Computed values

TiTaRuPt in Pmmm by PET-OMat-S (machine-learned potential) => unit cell volume (Z = 1) 63.01 Å³
AlPtMn in P6_3/mmc by DFT (r2SCAN) => unit cell volume 89.34 Å³, number of atoms in the cell 6
Sn2NiPd3Sb6 in R-3 by DFT (PBEsol) => unit cell volume (hexagonal axes, 36 atoms) 790.5 Å³
Ga3Ni4Cd in R-3m by MACE-MPA-0 (machine-learned potential) => unit cell volume (hexagonal axes, 24 atoms) 317.3 Å³
CaRhGa3 in I4mm by DFT (PBEsol) => unit cell volume 187.5 Å³, number of formula units Z 2, volume per atom 18.75 Å³
Sn7Si5 in Pm by DFT (PBEsol) => unit cell volume (Z = 1) 331.8 Å³
Zr3N2 in R-3m by DFT-LDA => unit cell volume (hexagonal axes, 15 atoms) 209.5 Å³
Zn6AuNi5 in Pmmm by DFT (PBE) => unit cell volume (12 atoms) 153.1 Å³
GaNiHf in P-62m by DFT (r2SCAN) => unit cell volume 135.8 Å³, number of atoms in the cell 9
IrSe2 (iridium(IV) selenide) in P4_2/mnm by DFT-LDA => unit cell volume (6 atoms) 121.2 Å³, volume per atom 20.20 Å³
BAl2AsSb2 in P3m1 by AM05 => unit cell volume (6 atoms) 140.6 Å³, volume per atom 23.44 Å³
HfPd2Ag in P4/mmm by PET-OMat-S (machine-learned potential) => unit cell volume 68.36 Å³, number of formula units Z 1